## Mg3Mn3Se2Te4 (P3m1)
SevenNet-0 (machine-learned potential) results
unit-cell volume: 370.8 Å³
number of atoms in the cell: 12
volume per atom: 30.90 Å³

## tetragonal HgBa2P2 (I4/mmm)
DFT-HSE06 results
unit cell volume: 356.1 Å³
number of formula units Z: 2